Crystal; Space group; Case; Functional; Dopant acceptor ionization energy E_A − E_V [eV]; min(E_T − E_V, E_C − E_T) for the deepest defect level [eV]
Al5As3S3; No. 24; Ge_As; r2SCAN+rVV10, against HSE06's band edges; 0.82; 0.82
Ca3(BO3)P; No. 194; N_O; r2SCAN, against HSE06's band edges; 1.10; 1.10